We ran r²SCAN+rVV10 on the europium tin bromide EuSnBr4 (R-3m) and found that its number of electrons in occupied 4p states per Br atom is 5.3 and its mean energy of the filled bromine 4p states measured from the Fermi level is -4.54 eV. When Se substituting for P (SeP) in InSiP3 (Pnma) (site 4c at 0.13 0.25 0.1) is calculated with DD-RSH-CAM, the ε(0/+) − E_v is 0.45 eV and the E_c − ε(0/+) is 0.01 eV. We ran r²SCAN+rVV10 on RaH2Cl4 (Fddd) and found that its H–Cl nearest-neighbor distance is 1.55 Å and its Ra–Cl nearest-neighbor distance is 3.22 Å. We ran r2SCAN meta-GGA on NbNiZn intermetallic (P-62m) and found that its volume-specific absorption cross-section σ_abs/V of a small sphere in H₂O (400–700 nm) is 11 μm²/μm³ and its volume-specific absorption cross-section σ_abs/V of a small sphere in H₂O (700–1350 nm) is 3.7 μm²/μm³. We ran r2SCAN meta-GGA on CaAg2In intermetallic (P63/mmc) and found that its plasma frequency ω_p is 5.60 eV, its root mean square (RMS) electron velocity on the Fermi surface is 8.35 ×10⁵ m/s, its ρ_0λ product is 13.7 ×10⁻¹⁶ Ω m², its ω_p,min is 4.86 eV, its ħω_p (max) is 5.94 eV and its ρ_0λ along the best axis is 12.6 ×10⁻¹⁶ Ω m². When BaCaAu3 (Cmcm) is calculated with r2SCAN meta-GGA, the average QTAIM charge of Ba is 1.36 e, the average QTAIM charge of Ca is 1.42 e and the average QTAIM charge of Au is -0.93 e. When half-Heusler TiPdSn is calculated with r2SCAN meta-GGA, the rms vibrational amplitude of titanium along a single axis at T = 298 K is 0.073 Å, the rms vibrational amplitude of palladium along a single axis at T = 298 K is 0.073 Å and the rms vibrational amplitude of tin along a single axis at T = 298 K is 0.074 Å. We ran r²SCAN+rVV10 on the barium lead protactinium sulfide Ba2PbPaS6 (P21/c) and found that its V_zz at the Ba nucleus is -4.70 ×10²¹ V/m², its Ba quadrupolar asymmetry parameter η_Q is 0.14, its abs(C_Q) for Ba is 26.8 MHz, its highest-frequency Ba NQR line is 13.5 MHz, its V_zz at the Pb nucleus is 3.60 ×10²¹ V/m² and its Pb quadrupolar asymmetry parameter η_Q is 0.68. Experiment gives unstrained Ba(La0.5Ta0.5)O3 (alloy) a static permittivity of 37 (ceramic, microwave frequency). When the barium lanthanum tantalum oxide Ba2LaTaO6 (R-3) (-3% biaxial strain in the (0001) plane, other dimensions held) is calculated with r²SCAN+D3(BJ)-ATM, the static dielectric constant ε_0 is 38.4. We ran r2SCAN meta-GGA on Mg3Pd2Cu intermetallic (Cmmm) and found that its elastic tensor component C44 is 59.7 GPa, its elastic tensor component C55 is 60.2 GPa and its elastic tensor component C66 is 8.8 GPa. We ran r²SCAN+rVV10 on orthorhombic Ca3VN3(010) with a face-centered cubic Au(111) overlayer (remark: this method failed a lab check: work of separation) and found that its separation work is 1.24 J/m2. When an As self-interstitial (As_i) in Ba3As2P4O16 (C2/c) is calculated with HSE06 hybrid DFT (remark: further charges may be stable), the ε(2+/3+) − E_v is 2.49 eV, the E_c − ε(2+/3+) is 3.68 eV, the ε(+/2+) − E_v is 2.51 eV, the E_c − ε(+/2+) is 3.66 eV, the ε(0/+) − E_v is 2.87 eV and the E_c − ε(0/+) is 3.30 eV. When Na3Sr2EuBiSb2 (Amm2) is calculated with r²SCAN+rVV10, the formation energy is -0.97 eV atom⁻¹. When Zr4Ni3Pd (Pmm2) is calculated with r2SCAN meta-GGA, the bulk modulus B is 147 GPa. When Rh2CoGa intermetallic (P4/mmm) is calculated with r2SCAN meta-GGA, the partial DOS of Rh 4d states at E_F per eV and Rh atom is 0.60, the partial DOS of Co 3d states at E_F per eV and Co atom is 0.73, the partial DOS of Ga 4s states at E_F per eV and Ga atom is 0.024 and the partial DOS of Ga 4p states at E_F per eV and Ga atom is 0.086. We ran SevenNet-0+D3(BJ) (machine-learned potential) on SrReF6 (R-3) (remark: doubtful: it relaxed to a cell whose proportions differ from the given one's by over 8%) and found that its lowest ω_opt(Γ) (< 0 if imaginary) is 73.75 1/cm. We ran r2SCAN meta-GGA on the lithium cerium uranium nitride Li6CeU2N6 (P-3) and found that its Li–N nearest-neighbor distance is 2.05 Å, its U–N nearest-neighbor distance is 2.32 Å and its Ce–N nearest-neighbor distance is 2.52 Å. We ran r2SCAN meta-GGA on Y3Pt12Sn intermetallic (P4/mmm) and found that its V_zz at the Sn nucleus is -1.35 ×10²¹ V/m² and its Sn quadrupolar asymmetry parameter η_Q is 0.00. When the strontium aluminum uranium oxide Sr2AlUO6 (Fm-3m) is calculated with r²SCAN+U, the magnetic moment per atom is 0.00 μB/atom. When the molybdenum tin antimonide Mo2Sn3Sb (Fmm2) is calculated with DFT (PBEsol), the volume per atom is 20.3 Å³ per atom. When the cesium sodium chromium chloride Cs2NaCrCl6 (P-3m1) is calculated with HSE06 hybrid DFT, the computed smallest direct band-gap energy E_g,dir is 4.27 eV. We ran r²SCAN+rVV10 on germanium dichloride (C2/c) (remark: elastically unstable) and found that its elastic tensor component C46 is 0.5 GPa. When the gallium tin fluoride GaSnF5 (Immm) is calculated with r2SCAN meta-GGA, the bulk modulus B is 79 GPa. We ran r2SCAN meta-GGA on MgPd2Si (Cmcm) and found that its shear modulus of elasticity is 50 GPa and its Young's modulus E is 133 GPa.